Si2C2H3Cl5 (P-1) by r2SCAN + spin-orbit coupling => spin-splitting energy ΔE (VB) 0.00 meV, coefficient α of the SOC-induced valence-band spin splitting 0.00 eV Å, spin splitting of the conduction band 0.00 meV, conduction-band spin-splitting constant α 0.00 eV Å